We ran SevenNet-l3i5 (machine-learned potential) on SrZrCu₄Si₄ (P4mm) and found that its unit cell volume (10 atoms) is 159.1 Å³.
When GeSi₂C₂ (R3m) is calculated with LDA, the unit cell volume (hexagonal axes, Z = 6) is 376.9 Å³.
When Eu4CmO(BO3)3 (Cm) is calculated with r2SCAN, the unit cell volume is 508.3 Å³ and the number of atoms in the cell is 36.
When LaCdGa (P6₃mc) is calculated with PBEsol, the unit-cell volume (6 atoms) is 146.8 Å³.
We ran r2SCAN on TaW₂MoC₄ (Pmm2) and found that its unit cell volume (8 atoms) is 85.19 Å³.
When cubic CsFeO₂ is calculated with r2SCAN+U, the unit cell volume is 622.4 Å³ and the number of atoms in the cell is 32.
When HoSe (I4/mmm) is calculated with GAM, the cell volume is 113.9 Å³, the number of formula units Z is 2 and the volume per atom is 28.49 Å³.
We ran r2SCAN+rVV10 on Cs₂PtF₆ (P3̄m1) and found that its volume of the unit cell (Z = 1) is 161.3 Å³.